Computed values

Within hybrid DFT (HSE06), intermetallic Co₂CuAl (#225) (remark: doubtful) is found to have a unit cell volume (16 atoms) of 207.7 Å³.

HfSnO4 (Cmmm) was studied in SevenNet-0 (machine-learned potential), where its unit cell volume equals 151.8 Å³, its number of formula units Z equals 2 and its volume per atom equals 12.65 Å³.

Ag (Im-3m) was studied in PW91, where its unit cell volume (2 atoms) equals 35.84 Å³.

CsBaI₃ (cesium barium iodide) (#62) was studied in DFT (PBE), where its unit cell volume (20 atoms) equals 1136 Å³.

CsTl(SeO4)2 (R-3) was studied in DFT (r2SCAN), where its unit cell volume (hexagonal axes, 36 atoms) equals 635.8 Å³.

Sr₂CaF₆ (strontium calcium fluoride) (#139) was studied in DFT (r2SCAN), where its unit cell volume (18 atoms) equals 274.5 Å³.

Dy3Pt4Ga4 (Immm) was studied in DFT (r2SCAN), where its unit cell volume equals 409.6 Å³ and its number of atoms in the cell equals 22.

intermetallic Mg₅Hf₃ (#139) was studied in DFT (r2SCAN), where its unit cell volume equals 345.7 Å³ and its number of atoms in the cell equals 16.

Within r2SCAN+rVV10, K11Cd2Sb5 (P-1) is found to have a unit cell volume (Z = 2) of 1363 Å³.

Fe₂UO₆ (iron uranium oxide) (#4) was studied in DFT (r2SCAN), where its unit cell volume (18 atoms) equals 213.3 Å³.

Within hybrid DFT (HSE06), Ce₃AlN (cerium aluminum nitride) (#221) (remark: doubtful) is found to have a unit cell volume of 126.0 Å³ and a number of atoms in the cell of 5.

Within hybrid DFT (HSE06), PdAgSn4 (P4/mmm) is found to have a unit cell volume of 144.6 Å³, a number of atoms in the cell of 6 and a volume per atom of 24.10 Å³.

Within DFT (r2SCAN), BePtBr₆ (beryllium platinum bromide) (#2) is found to have a unit cell volume of 968.0 Å³ and a number of atoms in the cell of 32.

Within DFT (r2SCAN), GeN₃PSr (#4) is found to have a unit cell volume (48 atoms) of 690.2 Å³.

intermetallic Ti₅Fe₄Rh (#123) was studied in DFT (r2SCAN) (remark: doubtful), where its unit cell volume equals 135.8 Å³ and its number of formula units Z equals 1.

Cu₂AlS₃ (copper aluminum sulfide) (#9) was studied in DFT (r2SCAN), where its unit cell volume equals 434.4 Å³ and its number of formula units Z equals 4.

Within r2SCAN+SOC, Cu₃Ir₄Si₂ (copper iridium silicide) (#164) is found to have a unit cell volume (9 atoms) of 114.3 Å³.

hcp Pb (#194) was studied in DFT (PBEsol), where its unit cell volume (2 atoms) equals 59.80 Å³.

Within r2SCANh, ordered AgZn₂In₀.₁₂₅Ga₀.₈₇₅S₄ (#121) is found to have a unit cell volume of 2648 Å³, a number of atoms in the cell of 128 and a volume per atom of 20.69 Å³.

Within DFT (r2SCAN), VP₄ (vanadium phosphide) (#15) is found to have a unit cell volume (Z = 4) of 314.9 Å³.

Within DFT (r2SCAN), Mo₆PbS₂Se₆ (#2) is found to have a unit cell volume of 315.0 Å³ and a number of atoms in the cell of 15.

Within r2SCAN+rVV10, Mg3Ga2Se6 (R3) is found to have a unit cell volume (hexagonal axes) of 859.6 Å³ and a number of formula units Z of 3.

MgSb₂Te₄ (#166) was studied in rev-vdW-DF2, where its unit cell volume (hexagonal axes) equals 654.8 Å³ and its number of atoms in the cell equals 21.

Within DFT (r2SCAN), MoNbPt₂Rh₂Zn₂ (#21) is found to have a unit cell volume (Z = 2) of 234.1 Å³.

Zr3Al (Pm-3m) was studied in DFT (r2SCAN), where its unit cell volume (4 atoms) equals 83.84 Å³.

KCrS2 (R-3m) was studied in MACE-MPA-0 (machine-learned potential), where its unit cell volume (hexagonal axes, Z = 3) equals 246.3 Å³ and its volume per atom equals 20.52 Å³.

Within DFT (r2SCAN), uraninite (O₂U) is found to have a unit cell volume (Z = 4) of 163.6 Å³.

Re₃S₄Se₄W (#187) was studied in PBE+D3(BJ), where its unit cell volume equals 216.5 Å³ and its number of atoms in the cell equals 12.

Within DFT (PBEsol), MoFeIrGe (molybdenum iron iridium germanide) (#160) is found to have a unit cell volume (hexagonal axes) of 162.3 Å³ and a number of atoms in the cell of 12.

Within HSE03, PdCu2Zn2 (R-3m) is found to have a unit cell volume (hexagonal axes, Z = 3) of 201.5 Å³.

Within DFT (r2SCAN), intermetallic Ag₂Co₈Ni (#12) is found to have a unit cell volume of 264.9 Å³ and a number of formula units Z of 2.

YScSe2 (P4/mmm) was studied in DFT (r2SCAN), where its unit cell volume (Z = 1) equals 89.31 Å³.